Calculated properties

crystal; space group; method; remark; result
L10 NiPt; -; DFT-LDA; doubtful; cell volume V (Z = 1) 24.98 Å³
CsK2RbAu2P2; Pm; GGA-PBEsol; -; "volume of the conventional unit cell 238.4 Å³; number of formula units Z 1"
Hf2CoBi; P4/nmm; r²SCAN; -; "unit cell volume 174.1 Å³; number of formula units Z 2"
Li2ClI; I-42d; DFT-LDA; -; "cell volume V 394.7 Å³; number of atoms in the cell 16; volume per atom 24.67 Å³"
CuInSe2; R3m; PET-OMat-S (machine-learned potential); -; "unit cell volume (hexagonal axes, 12 atoms) 303.6 Å³; volume per atom 25.30 Å³"
HfZrCo2Zn2; Amm2; GGA-PBEsol; -; volume of the conventional unit cell (12 atoms) 176.3 Å³
MgHg2ZnTe4; R3m; PET-MAD-S 1.6 (machine-learned potential); -; "volume of the unit cell (hexagonal axes) 798.5 Å³; number of formula units Z 3"
Sr3O2S; P-3m1; MACE-MPA-0+D3(BJ) (machine-learned potential); -; cell volume V (Z = 1) 120.4 Å³
HgZn3SSe3; Cm; PET-MAD-S 1.6 (machine-learned potential); -; "unit-cell volume 375.2 Å³; number of formula units Z 2"
NaLiAl2Te4; I-4; r2SCAN+rVV10; -; "volume of the unit cell 508.2 Å³; number of formula units Z 2; volume per atom 31.76 Å³"
C15 TiCo2; Fd-3m; GGA-PBEsol; -; "unit cell volume (24 atoms) 280.5 Å³; volume per atom 11.69 Å³"
ZnGeO3; Ibam; rigid-ion Morse (force field); -; "unit-cell volume 557.7 Å³; number of atoms in the cell 40"
BaVMnP2; I-4m2; r²SCAN; doubtful: the cells may be in different spin or electronic states, so their differences needn't come from the stated change; volume of the conventional unit cell (10 atoms) 205.7 Å³
SbInSe2; R-3m; r²SCAN; -; "cell volume V (hexagonal axes) 327.0 Å³; number of formula units Z 3"
MgCo2O4; Fd-3m; r²SCAN; -; "unit-cell volume 527.5 Å³; number of formula units Z 8"
NaLiCdSnTe4; I-4; HSE; -; "conventional cell volume 572.5 Å³; number of formula units Z 2"
GdHoAl6; P-6m2; r²SCAN; -; "unit cell volume 156.1 Å³; number of atoms in the cell 8"
cubic perovskite BaTiO3; -; HSE; -; "unit cell volume 62.90 Å³; number of formula units Z 1"
BaAg2SnS2Se2; C2; r²SCAN; -; unit-cell volume (Z = 2) 431.5 Å³
VRe2Si2; I4/mmm; r²SCAN; -; "conventional cell volume 133.1 Å³; number of atoms in the cell 10"
orthorhombic Ag8SiS6; -; r²SCAN; -; "cell volume V 1190 Å³; number of atoms in the cell 60"
C4H20Cl6Ir2O6; P-1; r2SCAN+D3(BJ); -; unit cell volume (Z = 1) 415.7 Å³
Sn2HgZnS4; Cm; GGA-PBEsol; -; "unit-cell volume (16 atoms) 379.1 Å³; volume per atom 23.69 Å³"
Ba3Sr3Ca; P63/m; PET-OMat-S (machine-learned potential); -; conventional cell volume (Z = 2) 791.7 Å³